Crystal	Space group	Functional	Cell volume [Å³]	Number of atoms in the cell
PtRh	P4/mmm	rVV10	30.72	2